{"compound": "Cs2NiF5", "space_group": "P4/mmm", "method": "r²SCAN+U", "ΔE to next VB (same spin) [eV]": 0.38}
{"compound": "MgCd2ZnSe4", "space_group": "I-4", "system": "holes", "method": "HSE06 with spin–orbit coupling", "thermopower S with 1e+18 carriers/cm³ at 600 K [μV K⁻¹]": 626, "thermopower S with 1e+19 carriers/cm³ at 600 K [μV K⁻¹]": 429, "thermopower S with 1e+20 carriers/cm³ at 600 K [μV K⁻¹]": 239, "thermopower S with 1e+21 carriers/cm³ at 600 K [μV K⁻¹]": 97}
{"compound": "hexagonal Nb4AlC3(0001)/hexagonal WC(10-11)", "method": "r²SCAN+rVV10", "interfacial work of separation [J/m2]": 5.07, "minimum interfacial distance [Å]": 2.37, "Φ(Nb4AlC3) − Φ(WC) [eV]": 0.427}
{"compound": "beta-BaV2(P2O7)2", "system": "v_O^{0}, site 2i at 0.26 0.6 0.66, O-rich", "method": "r²SCAN+U", "formation energy E_f [eV]": 4.59}
{"compound": "NiGaO3", "space_group": "P63/mmc", "system": "+1% biaxial strain in the (11-20) plane", "method": "HSE06", "cell volume per atom [Å^3/atom]": 9.8}
{"compound": "hexagonal AuSn(10-10)/hexagonal WC(10-11), fit 4", "method": "r²SCAN+rVV10", "interfacial work of separation [J/m2]": 2.44, "minimum interfacial distance [Å]": 2.29, "Φ(AuSn) − Φ(WC) [eV]": 0.183}
{"compound": "C18H12N4", "space_group": "P-1", "system": "at 1 GPa", "method": "HSE06+D3", "d_max from H to its first coordination shell [Å]": 1.092, "ΔV/V_0 [%]": -7.484}
{"compound": "PtAu5", "space_group": "Cmmm", "system": "-1.2% biaxial strain in the (100) plane", "method": "EAM (force field)", "cell volume per atom [Å^3/atom]": 17.6}